{"compound": "chalcopyrite CuGaS₂", "method": "r2SCAN", "remark": "signs depend on the cell's orientation", "electro-optical coefficient r41 [pm/V]": -1.89, "electro-optical coefficient r63 [pm/V]": -1.78}
{"compound": "CsCuThTe₃", "space_group": "No. 63", "system": "elements: metals", "method": "r2SCAN+rVV10", "lowest formation energy of an AB + BA antisite defect pair [eV]": 2.27}
{"compound": "AsO", "space_group": "No. 15", "system": "external pressure of 3 GPa", "method": "rev-vdW-DF2", "calculated smallest valence-to-conduction band gap at the same k-point [eV]": 1.309}
{"compound": "ordered ZnS₀.₅Se₀.₂₅Te₀.₂₅", "space_group": "No. 123", "method": "r2SCAN", "density of states N(E) averaged over approximately EF ± 0.2 eV [states/eV per atom]": 0.170}